Computed values

DFT-r2SCAN run on intermetallic SrMgAl2Sn (space group Imm2, No. 44) finished: resistivity times mean free path along worst axis = 39.1 ×10⁻¹⁶ Ω m²